DFT (PBEsol) gives YScZn2 [Fm-3m] a volume of the unit cell (16 atoms) of 319.1 Å³.
DFT (PBEsol) gives NbFe2In [Fm-3m] a conventional cell volume (Z = 4) of 221.8 Å³ and a volume per atom of 13.86 Å³.
r2SCAN meta-GGA gives UPd2Al3 [P6/mmm] a volume of the conventional unit cell (Z = 1) of 106.0 Å³.
DFT (PBEsol) predicts that Ti4N [Cmmm] has a unit-cell volume (10 atoms) of 142.2 Å³.
r2SCAN+rVV10 gives AgRhS2 [R-3m] a unit cell volume (hexagonal axes) of 228.6 Å³, a number of formula units Z of 3 and a volume per atom of 19.05 Å³.
DFT (PBEsol) predicts that LaNiSi [I41md] has a unit cell volume of 236.7 Å³, a number of atoms in the cell of 12 and a volume per atom of 19.72 Å³.
EAM (force field) gives L10 AuCu a unit cell volume (Z = 1) of 28.85 Å³ and a volume per atom of 14.43 Å³.
r2SCAN+D3(BJ) predicts that CuCN [R3m] has a cell volume V (hexagonal axes, 9 atoms) of 133.5 Å³ and a volume per atom of 14.84 Å³.